First-principles data

tetragonal PbCoSc$_2$ in P4/mmm was studied in MACE-MPA-0 (machine-learned potential), where its formation energy equals -0.34 eV atom⁻¹.
orthorhombic RuCaLi$_2$F$_8$ in Cmmm was studied in DFT (r2SCAN), where its formation energy equals -2.92 eV atom⁻¹.